Simulation summary

At the r2SCAN+rVV10 level, monoclinic Be2Mg2Te3Se (#5) shows a net magnetic moment of 0.00 μB per formula unit. At the DFT-r2SCAN level, monoclinic HfLuHO3 (#7) shows a net magnetic moment of 0.00 μB per formula unit. At the DFT-PBE level, TiVO4 (Imm2) shows a net magnetic moment of 0.99 μB per formula unit. At the DFT-PBE level, rhombohedral RuH3 (#167) shows a net magnetic moment of 0.34 μB per formula unit. According to PBE+U, MnCoSi2O6 (C2/c) has a net magnetic moment of 0.00 μB per formula unit. According to r2SCAN+rVV10, orthorhombic SnMgLi2Se4 (#19) has a net magnetic moment of 0.00 μB per formula unit. According to DFT-r2SCAN, rhombohedral VLiN2 (#166) has a net magnetic moment of 0.00 μB per formula unit. According to r2SCAN+rVV10, orthorhombic UNa3Se4 (#65) has a net magnetic moment of 0.00 μB per formula unit. At the DFT-r2SCAN level, monoclinic CuSr2Si (#11) (remark: the magnetic order is undecided) shows a net magnetic moment of 0.42 μB per formula unit. At the r2SCANh level, tetragonal Ga2ZnSiAs4 (#121) shows a net magnetic moment of 0.00 μB per formula unit. According to DFT-r2SCAN, orthorhombic Au2V (#71) (remark: not the ground state; doubtful: it relaxed to a cell whose proportions differ from the given one's by over 8%) has a net magnetic moment of 2.21 μB per formula unit. According to DFT-PBEsol, InZr3N2 (P63/mmc) has a net magnetic moment of 0.00 μB per formula unit. According to DFT-r2SCAN, tetragonal IrCa4Sr (#87) has a net magnetic moment of 0.00 μB per formula unit. According to DFT-r2SCAN, hexagonal Sr2Zn2O7B2 (#174) has a net magnetic moment of 0.00 μB per formula unit. At the r2SCAN+rVV10 level, tetragonal HfSiS (#129) shows a net magnetic moment of 0.00 μB per formula unit. At the DFT-r2SCAN level, triclinic TaY7Si8O28 (#1) (remark: the magnetic order is undecided) shows a net magnetic moment of 2.00 μB per formula unit.